Computed values

Crystal & Symmetry & Method & Remark & Result \\
\hline
GeTe$_2$ & No. 122 & PBEsol & - & unit-cell volume 382.3 Å³; number of atoms in the cell 12 \\
BaCaZr$_2$O$_6$ & No. 107 & r2SCAN+rVV10 & - & unit-cell volume (20 atoms) 289.2 Å³ \\
Nb$_2$Se$_5$ & No. 11 & r2SCAN+rVV10 & - & unit-cell volume (Z = 4) 628.3 Å³; volume per atom 22.44 Å³ \\
Cd$_2$Zn$_4$S$_3$Te$_3$ & No. 8 & PBE & - & unit-cell volume 636.4 Å³; number of atoms in the cell 24 \\
CsInCl$_3$ & No. 87 & RPBE & - & unit-cell volume 3800 Å³; number of formula units Z 20 \\
Fe$_4$SiGe$_3$ & No. 229 & HSE06 & - & unit-cell volume 177.1 Å³; number of formula units Z 2 \\
BaMn$_2$Sb$_2$ & No. 139 & SevenNet-l3i5 (machine-learned potential) & not the ground state & unit-cell volume 269.1 Å³; number of formula units Z 2; volume per atom 26.91 Å³ \\
Zn$_2$AlGa$_3$O$_8$ & No. 166 & PBEsol & - & unit-cell volume (hexagonal axes, 42 atoms) 425.6 Å³ \\
InGaAs$_2$ & No. 156 & MACE-MPA-0 (machine-learned potential) & - & unit-cell volume 322.4 Å³; number of formula units Z 3; volume per atom 26.86 Å³ \\
YGeSbTe$_4$ & No. 119 & SevenNet-0 (machine-learned potential) & - & unit-cell volume (14 atoms) 460.6 Å³ \\
Ti2GeSi3 & C2 & PBEsol & - & unit-cell volume 170.5 Å³; number of atoms in the cell 12 \\
NbMoCo$_5$Al & No. 38 & SevenNet-l3i5 (machine-learned potential) & - & unit-cell volume 197.1 Å³; number of atoms in the cell 16 \\